formula & symmetry & theory & result \\
\hline
Pd$_{2}$Se$_{3}$ & Pmmn, #59 & vdW-DF3-opt2 & cell volume V 235.2 Å³; number of atoms in the cell 10; volume per atom 23.52 Å³ \\
MgBi$_{2}$O$_{6}$ & C2/m, #12 & r²SCAN & cell volume V (Z = 2) 245.9 Å³; volume per atom 13.66 Å³ \\
ScAlN$_{2}$ & C2/m, #12 & SevenNet-l3i5 (machine-learned potential) & cell volume V 240.6 Å³; number of formula units Z 6 \\
Cs$_{2}$Cd$_{3}$Te$_{4}$ & Ibam, #72 & r2SCAN+rVV10 & cell volume V (Z = 4) 1365 Å³; volume per atom 37.93 Å³ \\
Ti$_{3}$CoNi$_{3}$Zn & Cm, #8 & GGA-PBEsol & cell volume V (Z = 2) 201.4 Å³ \\
AgPt$_{3}$Au$_{2}$ & C2, #5 & r²SCAN & cell volume V 195.2 Å³; number of formula units Z 2 \\
MgHfIrZn & F$\bar{4}$3m, #216 & r²SCAN & cell volume V 264.0 Å³; number of atoms in the cell 16; volume per atom 16.50 Å³ \\
CaNb$_{2}$O$_{4}$ & Pbcm, #57 & HSE & cell volume V 349.2 Å³; number of formula units Z 4 \\